Computed values

Task: estimate the r2SCAN + SOC result for Ba3Sb2S7 in C2/c.
Answer: valence-band spin-splitting energy 0.00 meV, spin-splitting parameter α of the valence band 0.00 eV Å, spin-orbit-induced spin splitting in the conduction band 0.00 meV and conduction-band spin-splitting coefficient α 0.00 eV Å

Q: What does r2SCAN+U give for MgFeSn2O6 in P1?
A: The Mg rms displacement from equilibrium along a, ⟨u_a²⟩^(1/2), at 298 K is 0.073 Å, the Mg rms displacement from equilibrium along b, ⟨u_b²⟩^(1/2), at 298 K is 0.075 Å, the rms displacement of Mg along c at 298 K is 0.075 Å, the Fe rms displacement from equilibrium along a, ⟨u_a²⟩^(1/2), at 298 K is 0.071 Å, the Fe rms displacement from equilibrium along b, ⟨u_b²⟩^(1/2), at 298 K is 0.073 Å and the rms displacement of Fe along c at 298 K is 0.075 Å.

Q: What does r²SCAN give for LaRu2As2 in I4/mmm?
A: The mean imaginary part of the interband dielectric function from 800 to 2500 nm is 16.

Task: estimate the r²SCAN result for ordered PbSe0.25Te0.75 in R-3m.
Answer: calculated maximum bandgap in the neighbourhood of the Fermi energy 0.795 eV and calculated occupied-unoccupied gap 0.795 eV

Task: estimate the r²SCAN result for Bi2In4S9 in P-3c1 (temperature: 300 K).
Answer: cubic force at classical thermal amplitudes (% of harmonic) 20, Γ_4ph as a percentage of Γ_total for heat-carrying phonons 8 and tunnelling contribution as a percentage of thermal conductivity 22

Task: estimate the r2SCAN+U result for Pb5MnSb2O11 in Cmcm.
Answer: ΔE_f -1.6 eV/atom

Task: estimate the r²SCAN result for a (105) slab of LaIn4 in Imma.
Answer: surface formation energy 0.7 J/m²

Task: estimate the GGA-PBEsol result for UO3 in P6/mmm.
Answer: lowest Γ-point phonon frequency excluding acoustic modes (imaginary reported as negative) -288.1 1/cm, absorption edge at α = 10 μm⁻¹ 1.740 eV, reflectance at 589 nm 38.36 %, refractive index at 589 nm 3.952, optical extinction coefficient at a wavelength of 589 nm 1.059 and refractive index at 193 nm 1.401

Task: estimate the HSE06+D3(BJ) result for WMo2NbSe8 in P3m1.
Answer: density of states within about 0.4 eV of the Fermi energy 0.176 states/eV per atom

Task: estimate the r2SCAN+rVV10 result for Rb2NbI4Br2 in C2/m.
Answer: magnitude of the Nb spin magnetic moment with spin-orbit coupling 0.67 μ_B

Q: What does r²SCAN give for NaCl-type LuN?
A: The root-mean-square displacement of Lu along one axis at 298 K is 0.055 Å and the root-mean-square displacement of N along one axis at 298 K is 0.064 Å.

Q: What does r²SCAN give for Nb2Rh4Zn3 in C2/m?
A: The Zn–Zn nearest-neighbor distance is 2.56 Å, the minimum Nb–Rh interatomic distance is 2.65 Å and the minimum Rh–Zn interatomic distance is 2.65 Å.

Q: What does r2SCAN+rVV10 give for BaIn2P2 in P21/m (at 600 K)?
A: The κ_L along a in a single 100 nm grain is 1.1 W m-1 K-1, the lattice contribution to the thermal conductivity along b within one grain of size 100 nm is 1.8 W m-1 K-1 and the intragranular κ_lat along the c axis (grain size 100 nm) is 0.75 W m-1 K-1.

Task: estimate the DFT-LDA result for LaGaF6 in R-3.
Answer: calculated E_gap 6.6 eV

Task: estimate the HSE result for CuCd2InS4 in Cm.
Answer: atomic volume 24 A^3/atom

Task: estimate the HSE result for Cd2ZnS3 in I4/mmm.
Answer: calculated E_gap 1.0 eV

Task: estimate the r2SCAN+rVV10 result for Rb4U3PuTe8 in R-3m.
Answer: magnetisation μ_0M 0.26 T and spin polarization at the Fermi level 100 %

Task: estimate the r²SCAN result for Ba3GaAlSi2 in Imm2.
Answer: Ba 5p electron count per atom (filled states) 6.0, E_F-referenced center of mass of the occupied Ba 5p partial DOS -13.92 eV, Ga 4s electron count per atom (filled states) 1.2, E_F-referenced center of mass of the occupied Ga 4s partial DOS -6.54 eV, Ga 4p electron count per atom (filled states) 2.7 and E_F-referenced center of mass of the occupied Ga 4p partial DOS -2.48 eV

Task: estimate the HSE06 + SOC result for holes in MgHfPd2Bi2 in I-42d.
Answer: thermopower at 600 K for a doping level of 1e+18 cm⁻³ 36 μV K⁻¹, thermopower at 600 K for a doping level of 1e+19 cm⁻³ 55 μV K⁻¹, thermopower at 600 K for a doping level of 1e+20 cm⁻³ 111 μV K⁻¹ and thermopower at 600 K for a doping level of 1e+21 cm⁻³ 53 μV K⁻¹

Q: What does r2SCAN+rVV10 give for a Pt2Si3(0001) (P6_3/mmc)/Cu2O(111) (Pn-3m) junction?
A: The minimum distance across the interface d_min is 1.64 Å and the interface dipole is -0.306 eV.

Q: What does r2SCAN + SOC give for ScSnSe3 in Cmc21 (remark: The undoped crystal's own electrons and holes change the coefficient by 10 μV/K or more up to 10²¹ per cm³ at 300 K, up to 10²¹ at 600 K and up to 10²¹ at 900 K, and the second set's often at heavier doping and lower temperature too. Those values, of which some even have their sign reversed, hang on the overlap, and on giving electrons and holes the same relaxation time. r2SCAN can close a real gap. HSE06 gives these bands no gap)?
A: The intrinsic c-axis conductivity normalised by the relaxation time τ at 300 K is 250 ×10¹⁸ per Ω m s, the intrinsic c-axis conductivity normalised by the relaxation time τ at 600 K is 250 ×10¹⁸ per Ω m s and the intrinsic c-axis conductivity normalised by the relaxation time τ at 900 K is 250 ×10¹⁸ per Ω m s.

Task: estimate the spin-polarised G0W0 from r2SCAN result for NiFeCrO4 in Imma (start: r²SCAN).
Answer: r²SCAN-based G₀W₀ offset of the lowest unoccupied d level above the conduction band edge 0.00 eV

Q: What does r2SCAN+U give for Fe3TiSb2(PO4)6 in P1?
A: The mean Bader effective charge Q_B of Fe is 1.89 e, the mean Bader effective charge Q_B of Ti is 2.52 e, the mean Bader effective charge Q_B of Sb is 2.11 e, the mean Bader effective charge Q_B of P is 3.89 e and the mean Bader effective charge Q_B of O is -1.49 e.

Task: estimate the r2SCAN+rVV10 with HSE06 band edges result for the KPrTe2(10-14) (R-3m)/PbS(100) (Fm-3m) heterojunction (remark: 4f levels left out).
Answer: VBO (KPrTe2 relative to PbS) -0.135 eV and CBO (KPrTe2 relative to PbS) 1.02 eV